Calculated properties

Q: What does DFT-r2SCAN give for BaTiIr [P4/nmm]?
A: The dip position in the reflection spectrum is 410 nm and the dip reflectivity R_dip is 31 %.

Q: What does DFT-r2SCAN give for K3AgH4 [Imm2]?
A: The energy above the convex hull is 76 meV/atom, the cohesive energy Ec is 2.00 eV per atom and the calculated density is 2.44 g/cm^3.

Q: What does OFR2 give for La2Pd4Sb2AsP [P21/m] (2 + 2 superlattice)?
A: The average DOS within approximately ±0.4 eV of the Fermi level is 0.392 states/eV per atom.

Task: estimate the r2SCAN+U result for ZnFeCrO4 spinel [Imma].
Answer: a-axis electron effective mass 1.1 m_e, b-axis electron effective mass 3.5 m_e and effective mass of electrons along the crystallographic c axis 44 m_e

Q: What does DFT-HSE06 give for LaDyAl2O6 [Pmn21] (remark: 4f levels left out)?
A: The calculated electronic band gap is 6.29 eV.

Q: What does r2SCAN+rVV10 with dielectric-dependent hybrid r2SCAN band edges give for tetragonal AgGaSe2(110) deposited on tetragonal CdGeAs2(110) (remark: not checked against measurements)?
A: The ΔEv (AgGaSe2 relative to CdGeAs2) is -0.72 eV and the ΔEc (AgGaSe2 relative to CdGeAs2) is 0.43 eV.

Task: estimate the r2SCAN+rVV10 result for rhombohedral Bi(0001) grown on hexagonal Tl(0001).
Answer: work of separation 0.64 J m⁻², minimum distance across the interface d_min 3.17 Å and work function of Bi minus that of Tl 0.60 eV

Q: What does DFT-r2SCAN give for Ni2PtAl3 [P-3m1]?
A: The density of states at the Fermi level with spin-orbit coupling is 0.38 per eV per atom and the cohesive energy including spin-orbit coupling is 4.95 eV per atom.